DFT results

SrHfSb2S2 (space group P4mm, no. 99) by DFT-PBE => unit cell volume 148.0 Å³, number of formula units Z 1
HfWS2Te2 (space group P-6m2) by rVV10 => unit cell volume 146.0 Å³, number of atoms in the cell 6
La3IrNi2Sn3 (space group P-62m, no. 189) by MACE-MPA-0 (machine-learned potential) => volume of the conventional unit cell 205.0 Å³, number of atoms in the cell 9
quartz-type GeO2 by vdW-DF2 => unit cell volume (Z = 3) 131.3 Å³